At the r2SCAN+rVV10 level, Rb₂ZnBr₄ (P2₁/c) shows a conduction-band density-of-states effective mass of 0.37 m_0, a CB effective density of states at 300 K of 5.8e+18 cm⁻³, an energy difference between the first and second conduction bands of 0.73 eV, a hole effective mass m_h* of 2.5 m_0, a m_h* (DOS) of 3.9 m_0 and an effective density of states in the valence band at 300 K of 1.9e+20 cm⁻³. According to r2SCAN+rVV10, RaIrCl6 (C2/c) has a conduction-band density-of-states effective mass of 10 m_0, a CB effective density of states at 300 K of 8.1e+20 cm⁻³, an energy difference from the first conduction band to the next with the same spin of 0.00 eV, a hole effective mass m_h* of 9.0 m_0, a m_h* (DOS) of 6.6 m_0 and an effective density of states in the valence band at 300 K of 4.3e+20 cm⁻³. According to DFT-r2SCAN, ErPS (Pnma) has a conduction-band density-of-states effective mass of 0.92 m_0, a CB effective density of states at 300 K of 2.2e+19 cm⁻³, an energy difference between the first and second conduction bands of 0.00 eV, a hole effective mass m_h* of 0.43 m_0, a m_h* (DOS) of 1.2 m_0 and an effective density of states in the valence band at 300 K of 3.1e+19 cm⁻³. According to r2SCAN+U, Ba₂CeFe₂O₆ (R-3m) has a conduction-band density-of-states effective mass of 29 m_0, a CB effective density of states at 300 K of 4e+21 cm⁻³, an energy difference from the first conduction band to the next with the same spin of 0.04 eV, a hole effective mass m_h* of 4.2 m_0, a m_h* (DOS) of 3.8 m_0 and an effective density of states in the valence band at 300 K of 1.8e+20 cm⁻³. At the r2SCAN+U level, MnPaTiO₆ (C2/c) shows a conduction-band density-of-states effective mass of 3.0 m_0, a CB effective density of states at 300 K of 1.3e+20 cm⁻³, an energy difference from the first conduction band to the next with the same spin of 0.23 eV, a spin splitting between the conduction band edges of 1.50 eV, a hole effective mass m_h* of 2.0 m_0 and a m_h* (DOS) of 2.8 m_0. At the r2SCAN+U level, MgCrSF5 (P-1) shows a conduction-band density-of-states effective mass of 2.4 m_0, a CB effective density of states at 300 K of 9.1e+19 cm⁻³, an energy difference from the first conduction band to the next with the same spin of 0.04 eV, a hole effective mass m_h* of 1.3 m_0, a m_h* (DOS) of 5.9 m_0 and an effective density of states in the valence band at 300 K of 3.6e+20 cm⁻³. At the DFT-r2SCAN level, Rb₃PaO₄ (Cmmm) shows a conduction-band density-of-states effective mass of 0.73 m_0, a CB effective density of states at 300 K of 1.6e+19 cm⁻³, an energy difference between the first and second conduction bands of 0.46 eV, a hole effective mass m_h* of 2.7 m_0, a m_h* (DOS) of 3.2 m_0 and an effective density of states in the valence band at 300 K of 1.5e+20 cm⁻³. At the r2SCAN+rVV10 level, CsCuScCl5 (C2/c) shows a conduction-band density-of-states effective mass of 2.2 m_0, a CB effective density of states at 300 K of 7.9e+19 cm⁻³, an energy difference between the first and second conduction bands of 0.13 eV, a hole effective mass m_h* of 7.2 m_0, a m_h* (DOS) of 6.2 m_0 and an effective density of states in the valence band at 300 K of 3.9e+20 cm⁻³. At the r2SCAN+rVV10 level, Bi₂Cu₂Al₂S₃Cl₈ (P6₃/m) shows a conduction-band density-of-states effective mass of 0.56 m_0, a CB effective density of states at 300 K of 1.1e+19 cm⁻³, an energy difference between the first and second conduction bands of 0.02 eV, a hole effective mass m_h* of 0.69 m_0, a m_h* (DOS) of 2.2 m_0 and an effective density of states in the valence band at 300 K of 8.4e+19 cm⁻³. At the r2SCAN+rVV10 level, CsAgBiCl₆ (C2) shows a conduction-band density-of-states effective mass of 13 m_0, a CB effective density of states at 300 K of 1.2e+21 cm⁻³, an energy difference from the first conduction band to the next with the same spin of 3.44 eV, a hole effective mass m_h* of 21 m_0, a m_h* (DOS) of 9.2 m_0 and an effective density of states in the valence band at 300 K of 7e+20 cm⁻³. According to r2SCAN+rVV10, KAgCdS2 (P2/c) has a conduction-band density-of-states effective mass of 0.61 m_0, a CB effective density of states at 300 K of 1.2e+19 cm⁻³, an energy difference between the first and second conduction bands of 0.38 eV, a hole effective mass m_h* of 1.1 m_0, a m_h* (DOS) of 1.2 m_0 and an effective density of states in the valence band at 300 K of 3.2e+19 cm⁻³. At the r2SCAN+rVV10 level, K₂CaEuSb₂ (P-4m2) shows a conduction-band density-of-states effective mass of 1.1 m_0, a CB effective density of states at 300 K of 3.1e+19 cm⁻³, an energy difference from the first conduction band to the next with the same spin of 0.00 eV and a valence-band separation E_v1 − E_v2 within the VBM spin channel of 0.00 eV.